hexagonal ZrTiCSe (P-6m2, No. 187) | MACE-MPA-0 (machine-learned potential) | cell volume (8 atoms) 120.6 Å³
tetragonal yttrium copper gold germanide YCuAuGe<sub>2</sub> (I-4m2, No. 119) | DFT-r2SCAN | cell volume 181.9 Å³ | number of formula units Z 2